First-principles data

Within PBEsol+SOC, LaIrGe [I4_1md] is found to have an electron-phonon interaction constant λel-ph of 0.48, a share of the total EPC constant due to the three lowest-frequency phonon branches of 40 %, a superconducting Tc of 0.48 K, an anisotropic Tc of 0.46 K, a McMillan Tc of 0.56 K and a critical temperature Tc estimated with the Allen–Dynes equation of 0.57 K. When it is measured, the superconducting temperature is 1.64 K (tI12 (LaPtSi)). Within r2SCAN, AuRhSe4 [C2/m] is found to have an electric field gradient (EFG) Vzz at rhodium nuclei of -2.07 ×10²¹ V/m² and a ηQ(Rh) of 0.81. Mn3C [Pnma] was studied in r2SCAN, where its enthalpy of formation equals 0.0 eV per atom. In the lab, it shows a formation enthalpy of -3.6 kcal/mol (298 K). a film of NbV on a-HfO2 was studied in r²SCAN with HSE06 band edges (remark: a learned potential made the glass; doubtful), where its Schottky barrier Φp equals 4.18 eV. Within HSE06, LiCrPO4 [P21/m] is found to have a calculated VBM–CBM gap of 4.2 eV. Nb6CoRu [Pm-3] was studied in r2SCAN, where its shear modulus G equals 77.4 GPa, its Young modulus equals 206 GPa, its Poisson's ratio equals 0.33, its calculated density equals 8.93 g/cm³, its modulus of hydrostatic compression equals 203 GPa and its universal anisotropic index equals 0.84. amorphous In10Ge21Sb29Se40 (at.%) was studied in r²SCAN with HSE06's shift (remark: a learned potential made the glass; this method failed a lab check: Tauc gap, between like materials), where its calculated Eg (Tauc) equals 0.452 eV. W2Rh3Ir3 [Amm2] was studied in r2SCAN, where its second-order elastic constant C11 equals 643 GPa, its second-order elastic constant C12 equals 221 GPa, its second-order elastic constant C13 equals 222 GPa, its second-order elastic constant C22 equals 601 GPa, its second-order elastic constant C23 equals 206 GPa and its second-order elastic constant C33 equals 593 GPa. Sc2ZrTiIn2 [P-3m1] was studied in HSE06, where its net spin moment equals 0.6 μB/atom. VCoRhGa [F-43m] was studied in r2SCAN, where its minimum Co–Ga interatomic distance equals 2.56 Å, its minimum V–Co interatomic distance equals 2.56 Å and its minimum V–Rh interatomic distance equals 2.56 Å. Within r²SCAN+rVV10, Sn-119 Mossbauer data on Cs2Mg3SnAs4 [Cm] is found to have a Sn isomer shift relative to CaSnO3 or SnO2 of 1.74 mm/s, a Sn quadrupole splitting of 0.77 mm/s, an electric field gradient (EFG) Vzz at tin nuclei of -8.19 ×10²¹ V/m² and a ηQ(Sn) of 0.95. Within HSE06, a nearest-neighbor Ge_Si–Mg_Si pair in 4H-silicon carbide is found to have a (+/0) level relative to the valence band maximum of 0.33 eV, a (+/0) level's depth below the conduction band minimum of 2.81 eV, a (0/-) level relative to the valence band maximum of 0.68 eV, a (0/-) level's depth below the conduction band minimum of 2.46 eV, a (-/2-) level relative to the valence band maximum of 1.21 eV and a (-/2-) level's depth below the conduction band minimum of 1.93 eV. A (20-1) slab of Pd2TiO6 [P2/m] was studied in r2SCAN, where its γ_surf equals 1.2 J m⁻². HoAgPb [P6_3mc] was studied in r2SCAN, where its ρλ along the worst axis equals 130 ×10⁻¹⁶ Ω m². MnCl2·2H2O [C2/m] was studied in r²SCAN+U+rVV10 and HSE06 (remark: has imaginary modes), where its static dielectric constant ε0 equals 7. Rh4ZnAl3 [I4/mmm] was studied in r2SCAN, where its CIE L* equals 76, its CIE 1976 a* coordinate equals 1, its b* equals 2 and its colour coordinate C* (CIELAB) equals 2. Within r²SCAN+U, C2/c clinoferrosilite (ferrous metasilicate) is found to have an E_hull of 3 meV per atom and a calculated density of 3.93 g/cm³. When FeSiO3 (ferrosilite, orthorhombic, Pbca) is measured, the density is 3.96 g/cm³. Ac2MgZrO6 [P2_1/c] was studied in r2SCAN, where its effective hole mass parallel to b equals 3.0 m₀, its effective mass of holes at 12° to the c-axis equals 3.2 m₀ and its mh* (12° from a*) equals 6.4 m₀. Sc2Mg2PdPt2Zn [P-4m2] was studied in r2SCAN, where its ρλ along the worst axis equals 11.0 ×10⁻¹⁶ Ω m². Electrons in SrAs2O6 [P-31m] was studied in r²SCAN+SOC, where its Seebeck coefficient at 600 K and a carrier concentration of 1e+18 cm⁻³ equals -489 μV K⁻¹, its Seebeck coefficient at 600 K and a carrier concentration of 1e+19 cm⁻³ equals -294 μV K⁻¹ and its Seebeck coefficient at 600 K and a carrier concentration of 1e+20 cm⁻³ equals -122 μV K⁻¹. Within r2SCAN, Pd3PtCu [P2_1/m] is found to have a g(EF) of 1.06 per eV per atom. Within r2SCAN, Fe4CoAl [P3m1] is found to have a net spin moment of 2.0 μB/atom. Mn2Zn2N [P4/mmm] was studied in PBEsol+DMFT, where its largest screened d-shell local moment in the paramagnetic phase equals 3.450 μ_B and its highest instantaneous on-site magnetic moment of the d electrons equals 3.570 μ_B. RbSb2(PO4)(SO4)2 [P-1] was studied in r2SCAN, where its shear modulus G equals 16.5 GPa, its Young modulus equals 41.5 GPa, its Poisson's ratio equals 0.26, its calculated density equals 3.86 g/cm³, its modulus of hydrostatic compression equals 26.4 GPa and its universal anisotropic index equals 1.4. Ba2HgMoO6 [I4/m] was studied in PBEsol, where its enthalpy of formation equals -2.2 eV per atom. The (101) surface of Hf4MoGe3 [I4/mcm] (11.7 Å film) was studied in r2SCAN, where its average nearest-neighbour interatomic distance equals 2.688 Å, its film thickness t from the outermost nuclear positions equals 10.53 Å and its shortest interatomic distance equals 2.527 Å. Within r2SCAN, ScAgAu2 [Pmmn] is found to have a second-order elastic constant C44 of 49.2 GPa, a second-order elastic constant C55 of 24.5 GPa and a second-order elastic constant C66 of 39.7 GPa. Within r²SCAN+rVV10, a (301) slab of Ca3LaSb3 [P2_13] is found to have a γ_surf of 0.9 J m⁻². Li4RuH6 [R-3c] was studied in HSE06, where its calculated maximum bandgap in the neighbourhood of the Fermi energy equals 3.864 eV and its calculated HOMO-LUMO energy gap ΔEHL equals 3.864 eV. Within r2SCAN, Fe2Ir4GaAl [P4/mmm] is found to have a μ_Ir of 0.57 μ_B. Within dielectric-dependent PBE0, a-P0.7Ga0.3O2.2/GaN (remark: a learned potential made the glass) is found to have a calculated band-gap energy of the gate insulator of 8.463 eV. Na2CaMnBr6 [R3] was studied in r²SCAN+U+rVV10, where its enthalpy of formation equals -1.8 eV per atom.